## chalcopyrite BeGeN2
r2SCAN meta-GGA results
frequency of the strongest IR mode: 687 1/cm
intensity of the strongest infrared line: 1303 km/mol
ΣI_IR: 3880 km/mol
largest ω_LO among the polar modes: 924 1/cm

## VOF2 [P1]
r2SCAN+U and HSE06 results
frequency of the strongest IR mode: 816 1/cm
intensity of the strongest infrared line: 404 km/mol
ΣI_IR: 2943 km/mol
largest ω_LO among the polar modes: 1010 1/cm

## BaAg2ZnF8 [P-1]
r2SCAN and HSE06 results
frequency of the strongest IR mode: 382 1/cm
intensity of the strongest infrared line: 755 km/mol
ΣI_IR: 2745 km/mol
largest ω_LO among the polar modes: 516 1/cm

## Sr3CaF8 [I4/mmm]
r2SCAN meta-GGA results
frequency of the strongest IR mode: 228 1/cm
intensity of the strongest infrared line: 1315 km/mol
ΣI_IR: 2727 km/mol
largest ω_LO among the polar modes: 409 1/cm

## Lu2Ti2O7 [P21]
r2SCAN meta-GGA results
frequency of the strongest IR mode: 258 1/cm
intensity of the strongest infrared line: 1563 km/mol
ΣI_IR: 14602 km/mol
largest ω_LO among the polar modes: 854 1/cm

## Te2SO7 [Pmn21]
r2SCAN+rVV10 and r2SCAN results
frequency of the strongest IR mode: 601 1/cm
intensity of the strongest infrared line: 1079 km/mol
ΣI_IR: 10113 km/mol
largest ω_LO among the polar modes: 1197 1/cm

## YAgS2 [P3m1]
r2SCAN meta-GGA results
frequency of the strongest IR mode: 192 1/cm
intensity of the strongest infrared line: 1126 km/mol
ΣI_IR: 1620 km/mol
largest ω_LO among the polar modes: 342 1/cm

## LiLaP4O12 (lithium lanthanum polyphosphate) [C2/c]
r2SCAN meta-GGA results
frequency of the strongest IR mode: 1231 1/cm
intensity of the strongest infrared line: 2781 km/mol
ΣI_IR: 13730 km/mol
largest ω_LO among the polar modes: 1328 1/cm